We ran r2SCAN+rVV10 on amorphous Hf76Zr17Y7 oxynitride with 47% N (remark: a learned potential made the glass) and found that its material density is 8.96 g/cm³.

When Ag2BiCuO4 in P1, #1 is calculated with DFT-HSE06, the calculated band gap is 0.83 eV.

When ZnCd2 in Fm-3m, #225 is calculated with DFT-HSE06, the Voigt–Reuss–Hill shear modulus is 14.19 GPa, the E_VRH is 38.69 GPa, the second-order elastic constant C11 is 64.24 GPa, the second-order elastic constant C12 is 38.56 GPa, the second-order elastic constant C44 is 15.17 GPa and the Poisson's ratio (Hill) is 0.363.

We ran DFT-HSE06 on Cs2EuP2O7 in C2/c, #15 and found that its calculated band gap is 2.90 eV.

We ran DFT-r2SCAN on KCN4HO5 in Cc and found that its heat of formation is -0.49 eV per atom.

When Nb6CrGa2 in P-62m, #189 is calculated with DFT-r2SCAN, the product of resistivity and electron mean free path along the least favourable axis is 25.8 ×10⁻¹⁶ Ω m².

When Y2VZnN in P4/mmm is calculated with DFT-r2SCAN, the rigidity modulus is 68.9 GPa, the Young's modulus E is 169 GPa, the ν is 0.23, the D_calc is 5.48 g/cm³, the K is 101 GPa and the universal anisotropic index is 0.47.

When the tetragonal Cu2ZnGeTe4(001)/cubic aluminum phosphide (100) interface is calculated with r2SCAN+rVV10, the work of separation W_sep is 1.24 J/m^2 and the shortest film–substrate distance is 2.22 Å.

When baddeleyite-type TaON is calculated with DFT-r2SCAN, the mean onsite force constant of the tantalum atoms is 451 N/m, the mean onsite force constant of the oxygen atoms is 237 N/m and the mean onsite force constant of the nitrogen atoms is 317 N/m.

We ran r2SCAN shifted to the HSE06 gap on Ba2BiGa11O20 in Cm, #8 and found that its long-wavelength refractive index is 1.85, its optical permittivity ε_opt is 3.41, its refractive index at 589 nm is 1.88, its static electronic birefringence is 0.016, its optical birefringence at 589 nm is 0.016 and its Abbe number is 38.

When Fr2CrAs2 in Ibam, #72 is calculated with r2SCAN+rVV10, the magnetic moment is 0.40 Bohr magnetons per atom.

We ran r2SCAN+rVV10 on KLiSnBr6 in P-31c, #163 and found that its Bader volume averaged over K sites is 21.9 Å3, its Bader volume averaged over Li sites is 3.8 Å3, its Bader volume averaged over Sn sites is 14.6 Å3 and its Bader volume averaged over Br sites is 40.3 Å3.